Calculated properties

When InAl3Sb2As2 (space group P1) is calculated with r²SCAN+SOC (remark: doubtful: it includes the strain energy of another functional's geometry), the energy of mixing from InAl3Sb4 and InAl3As4 in the Cm structure is 34.50 meV/atom.